Simulation summary

At the r²SCAN+U level, CoP4O12 in P-1 shows a distance to the convex hull of 84 meV per atom and a calculated density of 2.72 g/cm³.
At the r²SCAN level, RaSrLaBiO6 in No. 2 shows a heat of formation of -2.55 eV atom⁻¹.
According to r²SCAN, a statistically disordered mixed crystal of (AlxCo1−x)2O3 (x = 0.9375) in No. 167 has a mean first-shell distance R for Al–O pairs of 1.91 Å and a mean first-shell distance R for Co–O pairs of 1.92 Å.
At the r²SCAN with HSE06 band edges level, Be3Y/amorphous SiO2 (remark: a learned potential made the glass; doubtful) shows a p-type SBH of 6.06 eV.